hexagonal AgBa2AsTe (P6_3/mmc, #194) was studied in r2SCAN+rVV10, where its net spin moment equals 0.0 μB per atom.

Within GGA-PBEsol, rhombohedral Ni2PdCo (R-3m, #166) is found to have a net spin moment of 0.8 μB per atom.

Within r2SCAN+rVV10, α-titanium aluminium carbide 312 is found to have a net spin moment of 0.0 μB per atom.

Within r2SCAN+rVV10, the (0001) face of rhombohedral Fe6ScGe4 (R-3m, #166) (19.6 Å film) (remark: not the ground state) is found to have a net spin moment of 1.4 μB per atom.